Simulation summary

cubic InP(110)/tetragonal ZnSiAs2(101) interface by r²SCAN+rVV10 with HSE06 band edges → hole barrier from InP into ZnSiAs2 -0.27 eV, electron barrier from ZnSiAs2 into InP -0.58 eV
tetragonal CdZnTe2(100) [zincblende (110)]/tetragonal HgCdTe2(112) [zincblende (110)] interface, fit 4 by HSE06 (remark: not checked against measurements) → hole barrier from CdZnTe2 into HgCdTe2 -0.12 eV, electron barrier from HgCdTe2 into CdZnTe2 0.96 eV
Fdd2 Sr3As4(110) on Fm-3m NaBr(100) by r²SCAN+rVV10 with HSE06 band edges → hole barrier from Sr3As4 into NaBr 3.61 eV, electron barrier from NaBr into Sr3As4 -0.601 eV
orthorhombic ScAlN2(100) [wurtzite (11-20)]/orthorhombic CsCuO(110) interface by r²SCAN+rVV10 with HSE06 band edges → hole barrier from ScAlN2 into CsCuO -0.654 eV, electron barrier from CsCuO into ScAlN2 1.37 eV